{"compound": "CuInTe2", "space_group": "#122", "system": "point defect V_{In}, at the defect's most favorable μ limit", "method": "r2SCAN+rVV10 with HSE06 band edges", "remark": "further charges may be stable", "formation energy in the -3 charge state with the Fermi level at the valence band maximum [eV]": 2.90}